{"formula": "CaInVF6", "sg": "P312", "xc": "r2SCAN+U", "band gap pressure coefficient [meV/GPa]": -115, "calculated slope of Eg versus the natural logarithm of volume [eV]": 3.11, "calculated logarithmic volume derivative of the minimum direct bandgap [eV]": 3.12, "logarithmic derivative of the magnetic moment with respect to volume": 0.01, "bulk modulus under hydrostatic loading [GPa]": 27.1}
{"formula": "amorphous Nb2O5", "case": "interstitial Cl, mean over sites", "xc": "hybrid DFT (HSE06)", "remark": "this method missed its lab check; a learned potential made the glass", "vertical charge transition level above the VBM, charge 0 to -1 [eV]": 3.38, "vertical charge transition level below the CBM, charge 0 to -1 [eV]": 0.94, "vertical charge transition level above the VBM, charge -1 to 0 [eV]": 0.12, "vertical charge transition level below the CBM, charge -1 to 0 [eV]": 4.21}
{"formula": "Mg2CuAuAs2", "sg": "#6", "xc": "DFT (r2SCAN)", "cell volume per atom [Å^3/atom]": 18.5}
{"formula": "SrGa2O4", "sg": "#14", "xc": "HSE06 with spin-orbit coupling where it matters, at 300 K", "m*_DOS,e (HSE06) [m_e]": 0.38}
{"formula": "Ni2HfSb", "sg": "#194", "xc": "DFT (r2SCAN)", "plasma frequency along the a axis [eV]": 3.9, "ωp (E ∥ c) [eV]": 2.0}
{"formula": "CuAu2PO4", "sg": "P1", "xc": "self-consistent phonons (a learned potential corrected by r2SCAN, on DFT's structure as the potential relaxed it when warm)", "vibrational free energy F_vib at T = 300 K (SCPH, r²SCAN-corrected ML potential) [meV/atom]": 24.1, "degree of anharmonicity at 300 K (SCPH, machine-learned potential corrected to r2SCAN)": 0.26}
{"formula": "CaIrGe3", "sg": "I4mm", "xc": "DFT (r2SCAN)", "bulk modulus B [GPa]": 99}
{"formula": "CrS2", "sg": "#42", "xc": "rev-vdW-DF2", "onset energy of strong light absorption (abs. coeff. 10/μm) [eV]": 1.141, "589 nm reflectivity [%]": 48.00, "refractive index at 589 nm": 4.488, "extinction coefficient at 589 nm": 2.099, "refractive index at 193 nm": 1.100, "extinction coefficient at 193 nm": 1.607}
{"formula": "Sr2RhIrGe2", "sg": "#72", "xc": "r2SCAN+rVV10", "mean imaginary part of the interband dielectric function from 800 to 2500 nm": 16}
{"formula": "MgGe2Se3", "sg": "#71", "case": "free holes", "xc": "r2SCAN with spin–orbit coupling", "remark": "The undoped crystal's own electrons and holes change the coefficient by 10 μV/K or more up to 10¹⁹ per cm³ at 900 K, and the second set's often at heavier doping and lower temperature too. Those values hang on the gap, and on giving electrons and holes the same relaxation time. r2SCAN usually makes a gap too narrow. HSE06 gives these bands a gap of 0.88 eV", "Seebeck coefficient S at T = 600 K and doping concentration 1e+18 cm⁻³ [uV/K]": 462, "Seebeck coefficient S at T = 600 K and doping concentration 1e+19 cm⁻³ [uV/K]": 273, "Seebeck coefficient S at T = 600 K and doping concentration 1e+20 cm⁻³ [uV/K]": 123, "Seebeck coefficient S at T = 600 K and doping concentration 1e+21 cm⁻³ [uV/K]": 70}
{"formula": "Y5Te6", "sg": "#12", "xc": "r2SCAN+rVV10", "average Y Bader charge [e]": 1.72, "average Te Bader charge [e]": -1.43}
{"formula": "ordered BaPd2As1.5P0.5", "sg": "#115", "xc": "DFT (r2SCAN)", "As 4p electron count per atom (filled states)": 3.9, "band center ε_4p − EF of occupied As states [eV]": -3.24, "P 3p electron count per atom (filled states)": 3.8, "band center ε_3p − EF of occupied P states [eV]": -3.37}